| formula | symmetry | case | method | result |
|---|---|---|---|---|
| VP2O6 | C2/c | - | r2SCAN+U and HSE06 | strongest infrared line 882 cm-1; strongest infrared line's intensity 1503 km/mol; total infrared intensity 6865 km/mol; highest polar longitudinal frequency 1355 cm-1 |
| CuInGeS4 | I-4 | - | r2SCAN meta-GGA | electron Frohlich coupling 0.461; electron polaron binding 15 meV; electron polaron mass 0.26 m_e; hole Frohlich coupling 0.950; hole polaron binding 31 meV; hole polaron mass 1.2 m_e |
| orthorhombic Ce2Co3Ge5 | No. 72 | - | r2SCAN meta-GGA | log moment slope with log volume 3.15; hydrostatic bulk modulus 107 GPa |
| monoclinic lanthanum pyrosilicate (La2Si2O7) | No. 14 | holes in the valence band | HSE06+SOC | highest power factor over relaxation time (600 K) 14 ×10¹⁰ W/(m K² s) |